Calculations on ScZrCd2 [Pm-3m] with r2SCAN yield a conventional cell volume (16 atoms) of 346.4 Å³ and a volume per atom of 21.65 Å³.
Calculations on TlB2F7 [P-6m2] with r²SCAN0 yield a unit cell volume of 170.5 Å³ and a number of formula units Z of 1.
With r2SCAN, we obtain for Sr3Cu2O4 [C2/c] a volume of the unit cell (72 atoms) of 1112 Å³.
Calculations on BaPt2As [I-42d] with r²SCAN+rVV10 yield a unit-cell volume of 434.6 Å³ and a number of formula units Z of 4.
With PBEsol, we obtain for MgSc3Pd2 [P4/mmm] a conventional cell volume of 113.9 Å³ and a number of atoms in the cell of 6.
With r2SCAN, we obtain for Ca2Cu4SnAs3 [P-4m2] a volume of the conventional unit cell (10 atoms) of 183.7 Å³.
Calculations on LiSbP2Se6 [P21/c] with r²SCAN+rVV10 yield a cell volume V (40 atoms) of 977.2 Å³.
Calculations on Rb2Li3NiO4 [Ibam] with PBE+U yield a unit cell volume (Z = 4) of 555.2 Å³.
Calculations on HfTiN [P4/nmm] with r²SCAN+rVV10 yield a cell volume of 81.27 Å³ and a number of formula units Z of 2.
With LDA, we obtain for ZrGe [Fm-3m] a cell volume V (Z = 4) of 154.4 Å³.
Calculations on In2AlPAs2 [Cm] with rev-vdW-DF2 yield a volume of the conventional unit cell of 311.3 Å³ and a number of formula units Z of 2.
Calculations on ZnTaN2 [I41/amd] with HSE06 yield a unit cell volume (Z = 4) of 164.4 Å³.